LaAs (No. 216) / PBE / volume of the conventional unit cell 315.5 Å³ / number of formula units Z 4
Zr2HfLuN (No. 123) / PBEsol / volume of the unit cell 93.56 Å³ / number of atoms in the cell 5
ordered Hf0.5Zr0.5Cl4 (No. 3) / SevenNet-0+D3(BJ) (machine-learned potential) / volume of the unit cell 267.5 Å³ / number of atoms in the cell 10
GaZnTiAl (No. 47) / HSEsol / cell volume V (4 atoms) 58.50 Å³
Al3Cu2Ti3 (No. 156) / PET-OMat-S (machine-learned potential) / cell volume 127.0 Å³ / number of formula units Z 1 / volume per atom 15.88 Å³
Mg2PI (P3m1) / rSCAN / unit cell volume (Z = 1) 122.3 Å³
CuSr2SbO6 (No. 87) / r2SCAN+U / unit cell volume (20 atoms) 244.6 Å³
SnC3Si12 (No. 156) / PBE / unit-cell volume 274.8 Å³ / number of formula units Z 1